First-principles data

[DFT-r2SCAN] hexagonal Hf₂Mn₃Ge [P6₃/mmc]: total magnetic moment = 0.00 μB/formula unit
[r2SCAN+U] V5O12 [C2]: magnetic moment = 0.00 μB per formula unit
[DFT-PBEsol] orthorhombic CaHf₄N₆ [Cmcm]: total magnetic moment = 0.00 μB per formula unit
[DFT-r2SCAN] orthorhombic Co₃AlSi₅ [Imm2]: magnetic moment = 0.00 μB/formula unit
[DFT-HSE06] hexagonal HoFe₃Zn₂ [P6/mmm] (remark: another spin order may be lower): total spin moment per formula unit = 11.08 μB
[DFT-r2SCAN] monoclinic Co₂CuGe₃ [P2₁]: total magnetic moment per formula unit = 0.03 μB
[r2SCAN+SOC] tetragonal Zr₃VCN₃ [P4/mmm] (remark: not the ground state): total magnetic moment per formula unit = 1.91 μB
[r2SCAN+rVV10] monoclinic PdSeS [Cm]: net moment m per formula unit = 0.00 Bohr magnetons
[DFT-r2SCAN] orthorhombic TlSb₃O₄I₂ [Amm2]: total magnetic moment = 0.00 μB per formula unit
[DFT-r2SCAN] MnF2 [Fm-3m]: total spin moment = 0.00 μB/formula unit
[PBE+U] tetragonal GdPt₉Cd₂ [P4/mbm] (remark: another spin order may be lower): total magnetic moment per formula unit = 6.98 μB
[DFT-r2SCAN] orthorhombic Li₄B₃C₅ [Pmm2]: net moment per formula unit = 0.00 μB
[r2SCAN+U] orthorhombic CsIn₂CrF₆ [Pnnm]: total magnetic moment per formula unit = 3.0 μB
[DFT-r2SCAN] trigonal PbPtSe [P3₁21]: magnetic moment per formula unit = 0.00 μB
[DFT-r2SCAN] tetragonal Ti₄RhIn₃ [P4/mmm]: total spin moment = 0.00 μB per formula unit
[DFT-r2SCAN] cubic Ti₂Nb₂As₃ [I2₁3] (remark: the magnetic order is undecided): net moment per formula unit = 1.51 μB